CuLaSSe2Sr in Cmcm | r2SCAN+rVV10 | barycentre of the filled part of the Se 4p band referenced to the valence band edge E_v: -2.16 eV | sulfur 3p occupation number per atom: 5.0 | barycentre of the filled part of the S 3p band referenced to the valence band edge E_v: -3.02 eV
La2Sn4Zr3 in P21/c | r2SCAN | net magnetization: 0.18 μB/atom
Ir6Mn2Rh in C2/m | r2SCAN | worst-axis resistivity scaling figure of merit ρ_0 × λ: 15.1 ×10⁻¹⁶ Ω m²
Ba4GeSb4 in P42/nmc | r2SCAN+rVV10 | mean net atomic charge of Ba from Bader analysis: 1.31 e | mean net atomic charge of Ge from Bader analysis: -0.19 e | mean net atomic charge of Sb from Bader analysis: -1.27 e
Ba2MgAu3Sn4 in P-4m2 | r2SCAN | mean net atomic charge of Ba from Bader analysis: 1.30 e | mean net atomic charge of Mg from Bader analysis: 1.47 e | mean net atomic charge of Au from Bader analysis: -1.08 e | mean net atomic charge of Sn from Bader analysis: -0.21 e
AlCdSbTe in R3m | HSEsol | optical dielectric constant: 8.70 | lowest zone-center optical phonon frequency: 40 cm^-1 | highest Γ-point phonon frequency including LO–TO splitting: 327 cm^-1
NbVCr in Imma, (110) surface, ending in half a plane of VCr over Nb | r2SCAN | E_vac − E_F: 4.12 eV
B2CoFe in Pmn21 | r2SCAN | reflectance at a wavelength of 450 nm: 48 % | reflectance at a wavelength of 550 nm: 55 % | reflectance at a wavelength of 633 nm: 57 % | reflectance at a wavelength of 650 nm: 57 %
La2Rb3S6Sm in C2/m | r2SCAN+rVV10 (remark: 4f levels left out) | calculated E_g^dir: 2.98 eV
Hg4Se2Te3Zn in R3m | r2SCAN | lowest q = 0 optical phonon frequency ν_opt (minus sign if imaginary): 16.21 cm^-1
MnP-type AsRu, (1 0 0) slab, terminated by half a plane of Ru, with As beneath | r2SCAN | E_vac − E_F: 3.65 eV
Br6CrLiRb2 in P-3m1 | LDA (remark: doubtful) | orientationally averaged effective hole mass (harmonic average): 3.334 mₑ
Zn2P4O12·8H2O in P-1 | HSE06 | calculated band gap E_g: 6.96 eV
AlAs1−xPx (x = 0.625)/GaAs1−xPx (x = 0.625) interface on GaAs(001) | HSE06 + SOC | conduction-band offset (GaAs0.375P0.625 minus AlAs0.375P0.625): 0.396 eV | valence-band offset (AlAs0.375P0.625 minus GaAs0.375P0.625): -0.610 eV | calculated energy gap of AlAs0.375P0.625: 1.90 eV | calculated energy gap of GaAs0.375P0.625: 1.68 eV
GaPSe4 in C2/c | r2SCAN+rVV10 | elastic constant C46: -0.1 GPa
S2TlTm in R-3m | r2SCAN+rVV10 | vibrational Helmholtz free energy at 50 K: 26 meV atom⁻¹ | vibrational Helmholtz free energy at 100 K: 20 meV atom⁻¹ | vibrational Helmholtz free energy at 200 K: -6 meV atom⁻¹ | vibrational Helmholtz free energy at 298 K: -42 meV atom⁻¹ | vibrational Helmholtz free energy at 600 K: -196 meV atom⁻¹ | vibrational Helmholtz free energy at 1000 K: -460 meV atom⁻¹
CsMg4PAs2 in P4/mmm | LDA | c33: 46.98 GPa | c44: 15.22 GPa | isotropic Poisson ratio (VRH): 0.218 | longitudinal sound velocity v_l (polycrystalline): 4.315 km s⁻¹ | speed of sound (shear waves, polycrystal): 2.592 km s⁻¹ | θ_D^el: 293.4 K
Al16Co3Y4 in P4/mmm | r2SCAN | G: 74.6 GPa | E-modulus: 179 GPa | Poisson's ratio σ: 0.20 | volumetric mass density: 4.01 g/cm3 | K: 98.2 GPa | universal anisotropy index A^U: 0.10
BeC4K2O8 in Pnma, T = 300 K | r2SCAN | lattice contribution to the thermal conductivity: 0.94 W/m-K | lattice contribution to thermal conductivity in the isotopically pure limit: 0.95 W/m-K | κ_ph with boundary scattering for 100 nm grains: 0.87 W/m-K | phononic thermal diffusivity: 0.49 mm²/s | C_V per unit volume: 1.91 MJ/(m³ K)
Na2O4RbTc in I-4 | PBEsol | atomic volume: 16.8 Å^3/atom
GaMn3Pd12 in P4/mmm | r2SCAN | Mn 3d projected DOS at the Fermi level (states/eV per Mn atom): 0.24 | Pd 4d projected DOS at the Fermi level (states/eV per Pd atom): 0.90 | Ga 4s projected DOS at the Fermi level (states/eV per Ga atom): 0.14 | Ga 4p projected DOS at the Fermi level (states/eV per Ga atom): 0.24
Ca3In2P4 in Pnnm | r2SCAN | electron effective mass m*: 0.41 mₑ
In2MgS4 in Fd-3m, temperature: 600, doping: 19 | a constant relaxation time in r2SCAN with spin-orbit coupling | n-type Seebeck coefficient S (10¹⁹ cm⁻³, 600 K, CRTA): -364 μV/K | Seebeck coefficient at 600 K and a hole concentration of 10¹⁹ cm⁻³ in the constant relaxation time approximation: 636 μV/K
Ga8MgZn2 in C2/m | r2SCAN | spectral width of the indefinite-permittivity range: 0.00 eV | average interband contribution to Im(ε) in the 800–2500 nm range: 109
B3Os2 in P63/mmc | r2SCAN | DOS(E_F): 0.16 per eV per atom
Cu3K2O12Se4 in P-1 | r2SCAN+U | volumetric mass density: 3.74 g/cm3 | formation energy with respect to competing phases: 21 meV atom⁻¹
HfO2 in Pca21 | HSE06 | calculated widest gap in the density of states around E_F: 6.052 eV | calculated energy separation between the highest filled and lowest empty states: 6.052 eV [measured: HfO2 (phase not stated): band gap 5.8 eV]
glassy Si–Ge–B–La–O (22.4 at.% Si, 5.2 at.% Ge, 3.8 at.% B, 3.1 at.% La and 65.5 at.% O) | r2SCAN+rVV10 (remark: a learned potential made the glass) | gravimetric density: 2.828 g/cm3 | E-modulus: 54.773 GPa | average number of nearest neighbors per cation: 4.111 | avg. bond length: 1.747 angstrom | formation energy relative to the pure elements: -2.796 eV per atom
MgO3Zn2 in Immm, carriers: electrons | a thermal average over PBEsol's bands (fitted to HSE06's) | n-type conductivity effective mass from HSE06 bands: 0.277 mₑ
HfSbTa2 in P42/mmc, (1 1 2) slab | r2SCAN | surface energy: 1.50 J m⁻²
alpha-O2Te, O vacancy (V_O) | r2SCAN with HSE06 band edges (remark: further charges may be stable) | (+2/0) CTL above the VBM: 1.86 eV | (+2/0) CTL below the CBM: 2.29 eV
CuF9K3Ni2 in C2/m | r2SCAN+U | energy above the convex hull: 11 meV atom⁻¹ | volumetric mass density: 4.00 g/cm3